{"compound": "intermetallic BaLa₃Mg₄", "space_group": "Pmmm", "method": "r2SCAN", "E_above_hull [meV per atom]": 45, "cohesive energy [eV per atom]": 2.66, "total density of states (TDOS) at E_F [per eV per atom]": 0.96, "band value of the electronic specific heat coefficient [mJ/(mol K²)]": 18.08, "density [g/cm3]": 4.02}
{"compound": "cerium nickel zinc silicide (Ce₂Ni₃ZnSi₄)", "space_group": "P-4m2", "method": "r2SCAN", "E_above_hull [meV per atom]": 0.0, "cohesive energy [eV per atom]": 4.97, "total density of states (TDOS) at E_F [per eV per atom]": 0.68, "band value of the electronic specific heat coefficient [mJ/(mol K²)]": 16.1, "density [g/cm3]": 6.69}
{"compound": "intermetallic Fe₂Rh", "space_group": "I4/mmm", "method": "r2SCAN", "E_above_hull [meV per atom]": 3, "cohesive energy [eV per atom]": 5.12, "total density of states (TDOS) at E_F [per eV per atom]": 0.50, "band value of the electronic specific heat coefficient [mJ/(mol K²)]": 3.57, "density [g/cm3]": 9.24}
{"compound": "intermetallic PtCuSn₂", "space_group": "P-3m1", "method": "r2SCAN", "E_above_hull [meV per atom]": 7, "cohesive energy [eV per atom]": 4.35, "total density of states (TDOS) at E_F [per eV per atom]": 0.34, "band value of the electronic specific heat coefficient [mJ/(mol K²)]": 3.16, "density [g/cm3]": 10.56, "heat of formation with spin-orbit effects included [eV per atom]": -0.305}
{"compound": "Sr3Ca12La", "space_group": "P4/mmm", "method": "r2SCAN", "E_above_hull [meV per atom]": 26, "cohesive energy [eV per atom]": 2.12, "total density of states (TDOS) at E_F [per eV per atom]": 1.03, "band value of the electronic specific heat coefficient [mJ/(mol K²)]": 38.7, "density [g/cm3]": 2.01}
{"compound": "intermetallic SrIrPdAl₂", "space_group": "P4/nmm", "method": "r2SCAN", "E_above_hull [meV per atom]": 40, "cohesive energy [eV per atom]": 4.83, "total density of states (TDOS) at E_F [per eV per atom]": 0.46, "band value of the electronic specific heat coefficient [mJ/(mol K²)]": 5.45, "density [g/cm3]": 7.54, "heat of formation with spin-orbit effects included [eV per atom]": -0.771}
{"compound": "intermetallic DyNiSn", "space_group": "Pnma", "method": "r2SCAN", "remark": "4f levels left out", "E_above_hull [meV per atom]": 0.0, "total density of states (TDOS) at E_F [per eV per atom]": 0.53, "band value of the electronic specific heat coefficient [mJ/(mol K²)]": 3.78, "density [g/cm3]": 9.37, "heat of formation with spin-orbit effects included [eV per atom]": -0.712}
{"compound": "mercury cadmium selenide (Hg₂CdSe₃)", "space_group": "Cc", "method": "r2SCAN+rVV10", "S_vib(50 K) [J/(mol K)]": 80.4, "S_vib(100 K) [J/(mol K)]": 148.2, "S_vib(200 K) [J/(mol K)]": 238.8, "S_vib(298 K) [J/(mol K)]": 295.8, "S_vib(600 K) [J/(mol K)]": 399.0, "S_vib(1000 K) [J/(mol K)]": 474.6}
{"compound": "intermetallic CrRu₃", "space_group": "Imm2", "method": "r2SCAN", "E_above_hull [meV per atom]": 39, "cohesive energy [eV per atom]": 5.56, "total density of states (TDOS) at E_F [per eV per atom]": 0.80, "band value of the electronic specific heat coefficient [mJ/(mol K²)]": 7.52, "density [g/cm3]": 11.03}
{"compound": "intermetallic CuSn₂", "space_group": "Fm-3m", "method": "r2SCAN", "E_above_hull [meV per atom]": 92, "cohesive energy [eV per atom]": 3.38, "total density of states (TDOS) at E_F [per eV per atom]": 0.36, "band value of the electronic specific heat coefficient [mJ/(mol K²)]": 2.55, "density [g/cm3]": 7.53, "heat of formation with spin-orbit effects included [eV per atom]": 0.096}
{"compound": "barium nickel arsenide (Ba₃Ni₃As₄)", "space_group": "C2/m", "method": "PET-MAD, harmonic, at constant volume, on a structure that the potential relaxed and DFT didn't", "harmonic vibrational heat capacity at T = 298 K using a machine-learning force field (MLFF) [J/(mol K)]": 239}
{"compound": "MoMnFe2", "space_group": "F-43m", "method": "r2SCAN", "E_above_hull [meV per atom]": 156, "cohesive energy [eV per atom]": 4.39, "total density of states (TDOS) at E_F [per eV per atom]": 0.72, "band value of the electronic specific heat coefficient [mJ/(mol K²)]": 6.76, "density [g/cm3]": 8.67}
{"compound": "Fe₂WCSn", "space_group": "P4/mmm", "system": "+1% biaxial strain in the (001) plane", "method": "PBEsol+DMFT", "electronic specific heat coefficient [mJ/(mol K²)]": 117.05}
{"compound": "intermetallic Hf₂ZrIr", "space_group": "P4/mmm", "method": "r2SCAN", "E_above_hull [meV per atom]": 105, "cohesive energy [eV per atom]": 6.90, "total density of states (TDOS) at E_F [per eV per atom]": 0.80, "band value of the electronic specific heat coefficient [mJ/(mol K²)]": 7.60, "density [g/cm3]": 13.39, "heat of formation with spin-orbit effects included [eV per atom]": -0.513}
{"compound": "lanthanum magnesium germanide (La₃Mg₄Ge₄)", "space_group": "Immm", "method": "r2SCAN", "E_above_hull [meV per atom]": 58, "cohesive energy [eV per atom]": 3.75, "total density of states (TDOS) at E_F [per eV per atom]": 0.42, "band value of the electronic specific heat coefficient [mJ/(mol K²)]": 11.0, "density [g/cm3]": 5.04}
{"compound": "Sr2Ag2NiO2Se2", "space_group": "I4/mmm", "system": "(100) surface, 4.0 Å film", "method": "PBEsol+DMFT", "electronic specific heat coefficient [mJ/(mol K²)]": 40.995}